Simulation summary

Formula & Symmetry & Theory & L* value & CIE 1976 a* coordinate & Colour coordinate b* & Chroma C* \\
\hline
ordered PdSn$_{0.5}$Ge$_{0.5}$ & P2$_1$/m, No. 11 & r²SCAN & 81 & 0.00 & 3 & 3 \\
Sc$_3$TaRu$_4$ & I4/mmm, No. 139 & r²SCAN & 76 & 2 & 1 & 2 \\
BiPdTe & P2$_1$3, No. 198 & r²SCAN+rVV10 & 79 & 1 & -6 & 6 \\
MgIr4Zn2Sn & P4/mmm & r²SCAN & 75 & 0.00 & 1 & 1 \\
Pd8Ga2Al & C2/m & r²SCAN & 80 & 0.00 & 4 & 4 \\
Au$_7$Ga$_3$Sn & C2/m, No. 12 & r²SCAN & 86 & 0.00 & 0.00 & 0.00 \\
HfPd$_5$Si & P4/mmm, No. 123 & r²SCAN & 81 & -1 & -3 & 3 \\
Y$_3$NiPt$_2$Zn$_3$ & P$\bar{6}$2m, No. 189 & r²SCAN & 78 & -7 & 2 & 7 \\